Simulation summary

r²SCAN gives Mn2RhPt (space group Pmmm) a bulk modulus of 168 GPa.